First-principles data

1. SrRuGa3 (C2/m, no. 12): DFT (r2SCAN) E_form -0.49 eV/atom
2. Y2PBi (P4/nmm): PET-MAD-S 1.6 (machine-learned potential) E_form -1.11 eV/atom
3. YMn2SnSi (Cmcm, no. 63): DFT (r2SCAN) E_form -0.45 eV/atom
4. Cu2CdIn2S5 (Cm, no. 8): hybrid DFT (HSE06) E_form -0.65 eV/atom
5. BaCaFe2O5 (P4/mmm, no. 123): r²SCAN+U E_form -2.42 eV/atom
6. CsK3H3Br (Pmmm): DFT (r2SCAN) E_form -0.69 eV/atom
7. NbMnSi (P4/nmm, no. 129): DFT (r2SCAN) E_form -0.57 eV/atom
8. Ta4GaAlB2 (P-6m2): DFT (r2SCAN) E_form -0.53 eV/atom
9. Zr2PtN (Cmcm): DFT (r2SCAN) E_form -1.46 eV/atom
10. K2Sc2PuS6 (C2/m, no. 12): r²SCAN+rVV10 E_form -1.98 eV/atom
11. ordered SrAl0.5In1.5 (Cm, no. 8): DFT (PBEsol) E_form -0.44 eV/atom
12. Cr2Cu5Ga3 (P21/m): DFT (r2SCAN) E_form -0.09 eV/atom
13. CsAg2Cl2I (P2_1/m, no. 11): MACE-MPA-0 (machine-learned potential) E_form -1.03 eV/atom
14. La2YScS4 (P2/m): DFT (r2SCAN) E_form -2.29 eV/atom
15. YRuAl (Pnma): DFT (r2SCAN) E_form -0.59 eV/atom
16. PtAgF6 (R-3), started as R-3: SevenNet-l3i5 (machine-learned potential) E_form -1.33 eV/atom
17. Cs4AuLiAs2 (C2/m, no. 12): DFT (r2SCAN) E_form -0.62 eV/atom
18. Li2CaSnGeTe4 (Cm, no. 8): r²SCANh E_form -0.86 eV/atom
19. ScPd5Au2 (Pbam): DFT (r2SCAN) E_form -0.51 eV/atom
20. BeAg2HfTe3Se (P1, no. 1): PET-OMAD-S (machine-learned potential) E_form -0.31 eV/atom
21. Nd3S2I5 (Pnma, no. 62): r²SCAN+rVV10 E_form -1.89 eV/atom
22. Mg2TiHg (P4/mmm, no. 123): DFT (PBEsol) E_form -0.08 eV/atom
23. Y2ScAu3 (P4/mmm): DFT (r2SCAN) E_form -0.89 eV/atom
24. MnFeIr4Co2 (Pmmm, no. 47), 1 + 1 superlattice: r²SCAN+rVV10 (remark: doubtful) E_form -0.05 eV/atom